Simulation summary

In₃Te₄ (R3̄m) by r2SCAN, intrinsic part, bands filled at 300 K => spin Hall conductivity in r2SCAN with the spin along its own flow 7 ħ/e S/cm, spin Hall conductivity in r2SCAN 14 ħ/e S/cm